According to DD-RSH-CAM, Mg on Na's site in Na6MgS4 (P63mc) (site 6c at 0.15 0.85 0) (remark: further charges may be stable) has a (+/-) thermodynamic transition level above the valence band edge of 4.66 eV and a (+/-) thermodynamic transition level below the conduction band edge of 0.20 eV.